First-principles data

| Crystal | Space group | Method | Result |
|---|---|---|---|
| spinel NiCo2S4 | - | r2SCAN | unit-cell volume (56 atoms) 804.2 Å³ |
| Fe2Ni12AlGa | I4/mmm | PET-OMat-S (machine-learned potential) | unit-cell volume 356.9 Å³; number of atoms in the cell 32 |